Computed values

cubic SbRb3
functional: DFT (PBE)
volume of the unit cell: 722.5 Å³
number of formula units Z: 4

Li2TiF6 (lithium titanium fluoride) [P-31m, No. 162]
functional: MS0
volume of the unit cell: 90.04 Å³
number of atoms in the cell: 9